Simulation summary

| formula | symmetry | system | theory | remark | result |
|---|---|---|---|---|---|
| Ba3YMo2O9 | C2/m | - | HSE06 | - | max. abs. magnetic moment per Mo atom (within atomic spheres) 0.63 μB |
| Rb2LiAuH6 | I4/mmm | +1% uniaxial strain along [100] | GLLB-SC | doubtful | electron effective mass m* 1.27 m0 |
| Sc4Ag2MgCu | Amm2 | 1 + 1 superlattice | rMS-RPBEl | - | density of states within about 0.4 eV of the Fermi energy 0.802 states/eV per atom |
| LaMn4S8 | R-3m | - | r2SCAN | - | density of states at the Fermi energy 0.51 per eV per atom |
| film of BaHI (001) on RaF2 (110) | - | - | r2SCAN+rVV10 | - | ideal work of separation (W_sep) 0.15 J/m2; shortest nearest-neighbor distance across the interface 3.72 Å; potential step due to the interface dipole -0.02 eV |
| La6RuGa2 | P-62m | - | r2SCAN | - | 400–700 nm absorption cross section per volume of a sphere in water in the small-particle limit 14 μm²/μm³; 700–1350 nm absorption cross section per volume of a sphere in water in the small-particle limit 4.6 μm²/μm³ |
| ordered V3Ge0.75Si0.25 | Pmmm | - | r2SCAN | - | silicon 3p occupation number per atom 3.2; barycentre of the filled part of the Si 3p band referenced to the Fermi energy -3.54 eV |
| Sc2NiRh5B2 | P4/mbm | - | r2SCAN | - | net magnetization 0.17 μB per atom |
| CdSnAsP | I212121 | - | r2SCAN+rVV10 | - | hole eff. mass (c direction) 0.30 m0; effective hole mass parallel to a 0.36 m0; hole mass along the b-axis 0.44 m0 |
| Sr8Pd2P | C2/m | - | r2SCAN+rVV10 | - | plasma frequency 1.94 eV; root mean square (RMS) electron velocity on the Fermi surface 2.83 ×10⁵ m/s; resistivity–mean free path product (ρλ) 40.1 ×10⁻¹⁶ Ω m²; minimum plasma frequency 1.76 eV; largest intraband plasma frequency 2.13 eV; product of resistivity and electron mean free path along the most favourable axis 32.6 ×10⁻¹⁶ Ω m² |
| divanadium pentasulfide | C2/c | on the lattice of Ta2S5 | PBEsol | - | lowest zone-center optical phonon frequency (negative if imaginary) 60.84 cm^-1 |
| P21/c Sr2B2O5(101) on P42/mnm GeO2(100) | - | - | r2SCAN+rVV10 | - | ideal work of separation (W_sep) 0.36 J/m2; shortest nearest-neighbor distance across the interface 2.73 Å; potential step due to the interface dipole -2.12 eV |
| Cu3VSe2S2 | Cmm2 | - | r2SCAN+SOC | The undoped crystal's own electrons and holes change the coefficient by 10 μV/K or more up to 10¹⁸ per cm³ at 900 K, and the second set's often at heavier doping and lower temperature too. Those values hang on the gap, and on giving electrons and holes the same relaxation time. r2SCAN usually makes a gap too narrow. HSE06 gives these bands a gap of 1.77 eV | Sa (undoped, 600 K) 545 μV/K; Sa (undoped, 900 K) 436 μV/K; Seebeck coefficient along b at zero doping and T = 600 K 573 μV/K; Seebeck coefficient along b at zero doping and T = 900 K 466 μV/K; intrinsic Seebeck coefficient along the c axis at 600 K 554 μV/K; intrinsic Seebeck coefficient along the c axis at 900 K 455 μV/K |
| CdPbC4N4S4 | C2 | - | HSE06 | - | lowest zone-center optical phonon frequency (negative if imaginary) 40.91 cm^-1 |
| (100) ordered AlP0.2Sb0.8 surface | I-4 | 14.2 Å film | HSE06 | - | conduction band minimum below the vacuum level 4.31 eV |
| Gd3CuO6 | P-1 | - | r2SCAN+U, quasi-harmonic to first order | - | directionally averaged coefficient of linear thermal expansion αL at 300 K from r2SCAN+U 7.6 10⁻⁶/K; mean αL (r²SCAN+U, 300–1000 K) 8.8 10⁻⁶/K; average Grüneisen parameter at 300 K (r2SCAN+U) 1.22; r2SCAN+U thermal pressure coefficient at 300 K 3.03 MPa/K |
| Au3Bi | R-3m | - | r2SCAN | - | ρλ along the worst axis 23.0 ×10⁻¹⁶ Ω m² |
| V2Pt9Ag | P4/mmm | Ni-for-Pt substitution (site 1 of 4), 1 in 18 | PBEsol | - | density of states within about 0.4 eV of the Fermi energy 1.025 states/eV per atom; spin polarization near EF 22.00 %; largest on-site spin moment 0.462 μB |
| Ni2CuZn5 | I4/mmm | - | r2SCAN | - | stiffness coefficient c11 216 GPa; stiffness coefficient c12 76.8 GPa; stiffness coefficient c13 133 GPa; stiffness coefficient c33 162 GPa; stiffness coefficient c44 90.6 GPa; stiffness coefficient c66 37.6 GPa |
| LaSc2Al3 | P4/mmm | - | PBEsol | - | lowest zone-center optical phonon frequency (negative if imaginary) 97.92 cm^-1 |
| BaPd2S4 | P21/m | missing S atom, site 2e at 0.8 0.25 0.51 | r2SCAN with HSE06 band edges | - | emission linewidth at 300 K for electron capture by the +1 charge state 0.36 eV |
| AuBi | - | slab cut parallel to the (110) plane, about 10 Å thick, with Ag for the outermost Au | HSE06 | - | density of states within about 0.2 eV of the Fermi energy 0.495 states/eV per atom |
| La5Mo2O12 | P1 | (010) surface, ending in 2 La over 4 O | r2SCAN+U | - | average surface formation energy 1.18 J/m2; directionally averaged mean tensile surface stress f 0.3 N/m |
| TaCo2 | Fd-3m | - | PBEsol+DMFT | - | maximum long-time d-shell magnetic moment in the paramagnetic phase 0.236 μB; largest instantaneous d-electron local moment 1.479 μB; quasiparticle mass renormalization 1.363 |
| (100) ZrPd5Ag2 surface | I4/mmm | 8.1 Å film | HSE12 | - | work function Φ 4.40 eV |
| YAgIn2 | I4/mmm | - | r2SCAN | - | formation energy from the elements -0.47 eV atom⁻¹ |
| lithium tellurite | C2/c | - | r2SCAN+rVV10 | - | stiffness coefficient c44 25.5 GPa; stiffness coefficient c55 23.1 GPa; stiffness coefficient c66 37.0 GPa; stiffness coefficient c15 -1.2 GPa; stiffness coefficient c25 0.1 GPa; stiffness coefficient c35 0.9 GPa |
| MgIn2Ga2 | P4/mbm | - | r2SCAN | - | width of the energy range where the principal components of Re ε differ in sign 0.00 eV; average interband contribution to Im(ε) in the 800–2500 nm range 72 |
| SrB2Te4 | I422 | - | PBEsol | - | formation energy from the elements -0.25 eV atom⁻¹ |
| film of trigonal La2O3 (0001) on ZrSiO4 (100) | - | - | r2SCAN+rVV10 | - | ideal work of separation (W_sep) 1.91 J/m2; shortest nearest-neighbor distance across the interface 2.00 Å; potential step due to the interface dipole -1.51 eV |
| Ag2MnSnTe4 | Pmn21 | - | r2SCAN+rVV10 | - | silver 4d occupation number per atom 9.9; barycentre of the filled part of the Ag 4d band referenced to the valence band edge Ev -3.95 eV; manganese 3d occupation number per atom 5.4; barycentre of the filled part of the Mn 3d band referenced to the valence band edge Ev -3.39 eV; tin 5s occupation number per atom 1.4; barycentre of the filled part of the Sn 5s band referenced to the valence band edge Ev -8.27 eV |
| K3InO3 | P-1 | - | r2SCAN | - | electron effective mass m* 0.48 m0 |